PtNi2CoAl2 (No. 99); DFT (PBE) (remark: another spin order may be lower); magnetic moment: 1.43 μB per formula unit
Ni2Rh (No. 71); r2SCAN meta-GGA; magnetic moment: 2.60 μB per formula unit
YPaS3 (Pnma); r2SCAN meta-GGA; magnetic moment: 0.00 μB per formula unit
YGe15Si2 (No. 164); DFT (PBEsol); net magnetic moment: 0.00 μB per formula unit
Sr2Fe2O5 (No. 139); r2SCAN+U; total spin moment: 0.00 μB/formula unit
VNi3P3 (No. 36); r2SCAN+rVV10; magnetic moment per formula unit: 0.00 μB
Gd2ZnIrO6 (No. 14); PBE+U (remark: another spin order may be lower); net moment: 13.03 μB/formula unit
BaMnP2S8 (No. 147); r2SCAN+rVV10; magnetic moment per formula unit: 3.0 μB
VAl2F4 (I4/mmm); DFT (PBEsol) (remark: another spin order may be lower); total spin moment per formula unit: 2.25 μB
MnTeO5 (No. 2); r2SCAN+U; total spin moment per formula unit: 0.00 μB
BaLaRu2O6 (No. 225); DFT (PBEsol) (remark: another spin order may be lower); magnetic moment per formula unit: 2.85 μB
Tl2NbOF5 (I4mm); r2SCAN+rVV10; total magnetic moment: 0.00 μB/formula unit
CaIrF6 (No. 148); r2SCAN meta-GGA (remark: the magnetic order is undecided); total magnetic moment: 1.00 μB per formula unit
Zr3Pb (No. 223); r2SCAN meta-GGA; magnetic moment: 1.0 μB/formula unit
Mn6O5F7 (No. 38); r2SCAN+U; total spin moment per formula unit: 0.00 μB
Ge4H9Br7 (No. 1); r2SCAN+D4; total spin moment: 0.00 μB/formula unit
VMo (No. 74); r2SCAN meta-GGA; total magnetic moment per formula unit: 0.00 μB
LaCF (C2/m); r2SCAN+rVV10; magnetic moment per formula unit: 0.00 μB
BaCoNiP2 (No. 119); DFT (PBEsol); net moment per formula unit: 0.47 μB
ZrVN2 (No. 44); DFT (PBE) (remark: another spin order may be lower); net magnetic moment: 0.70 μB per formula unit
Pt10CoNi (P2/m); r2SCAN meta-GGA (remark: not the ground state; doubtful); total spin moment per formula unit: 5.34 μB
Co6ZnGaPb4 (No. 191); GAM (remark: doubtful; another spin order may be lower); total spin moment: 8.54 μB per formula unit
Sm2Mn3Sb4S12 (No. 12); rev-vdW-DF2 (remark: in its own antiferromagnetic order; 4f moments left out); total magnetic moment per formula unit: 0.00 Bohr magnetons
VSTe (P3m1); HSE12s (remark: other calculations of this phase find no net moment); total spin moment per formula unit: 1.45 μB
YZr4N5 (No. 87); r2SCAN meta-GGA; total spin moment: 0.00 μB per formula unit
AgCuZnGeTe4 (No. 82); r2SCAN+rVV10; total spin moment per formula unit: 0.00 μB
Sr2FeCrO6 (No. 1); r2SCAN+U; total magnetic moment: 0.00 μB/formula unit
CePdGa6 (No. 123); DFT (PBE); net magnetic moment: 0.67 μB/formula unit
příbramite (CuSbSe2); r2SCAN meta-GGA; magnetic moment: 0.00 μB per formula unit
Hg2Mn2SeTe3 (No. 156); r2SCAN meta-GGA (remark: doubtful: it relaxed to a cell whose proportions differ from the given one's by over 8%; another spin order may be lower); magnetic moment per formula unit: 6.15 μB
Ti3NbMoGe3 (No. 99); HSE12s (remark: another spin order may be lower); net magnetic moment: 1.82 μB per formula unit
Y2HfOs6 (No. 166); DFT (PBE); total magnetic moment: 0.00 μB/formula unit